{"formula": "Mg4Pd2Pt", "sg": "R-3m", "xc": "DFT-r2SCAN", "states at the Fermi level per eV per atom of its element (Pd 4d)": 0.12, "states at the Fermi level per eV per atom of its element (Pt 5d)": 0.20}